r2SCAN+rVV10 predicts that R-3m B13C2(01-15) on Fd-3m Si(110) has a shortest nearest-neighbour distance across the interface of 1.83 Å and an interface dipole Δ of 0.216 eV. r2SCAN gives monoclinic Ca2PdAg (P2_1/m) an elastic modulus c46 of -0.6 GPa.